DFT results

orthorhombic Sc8Fe2In (No. 44) was studied in r2SCAN, where its avg. Bader vol. (Sc) equals 14.6 Å^3, its avg. Bader vol. (Fe) equals 37.8 Å^3 and its avg. Bader vol. (In) equals 40.8 Å^3.
Within r2SCAN, antiperovskite Ni3ZnC is found to have an avg. Bader vol. (Ni) of 10.7 Å^3, an avg. Bader vol. (Zn) of 12.1 Å^3 and an avg. Bader vol. (C) of 7.8 Å^3.
Within r2SCAN, Ba8Zr3Sb4O24 (I4/mmm) is found to have an avg. Bader vol. (Ba) of 22.1 Å^3, an avg. Bader vol. (Zr) of 10.0 Å^3, an avg. Bader vol. (Sb) of 8.9 Å^3 and an avg. Bader vol. (O) of 13.7 Å^3.
tetragonal MnPt2Cu (No. 123) was studied in r2SCAN, where its avg. Bader vol. (Mn) equals 9.8 Å^3, its avg. Bader vol. (Pt) equals 18.0 Å^3 and its avg. Bader vol. (Cu) equals 10.7 Å^3.
triclinic CoFe(PO4)2 (No. 1) was studied in r2SCAN+U, where its avg. Bader vol. (Co) equals 8.4 Å^3, its avg. Bader vol. (Fe) equals 7.5 Å^3, its avg. Bader vol. (P) equals 2.8 Å^3 and its avg. Bader vol. (O) equals 14.8 Å^3.
Within r2SCAN, trigonal PtAlRhO6 (No. 163) is found to have an avg. Bader vol. (Pt) of 11.8 Å^3, an avg. Bader vol. (Al) of 3.1 Å^3, an avg. Bader vol. (Rh) of 10.7 Å^3 and an avg. Bader vol. (O) of 10.5 Å^3.
Within r2SCAN, cubic Sr2Ir (No. 225) is found to have an avg. Bader vol. (Sr) of 22.4 Å^3 and an avg. Bader vol. (Ir) of 48.9 Å^3.
Within r2SCAN, tetragonal WMnPt6 (No. 123) is found to have an avg. Bader vol. (W) of 12.4 Å^3, an avg. Bader vol. (Mn) of 10.0 Å^3 and an avg. Bader vol. (Pt) of 16.5 Å^3.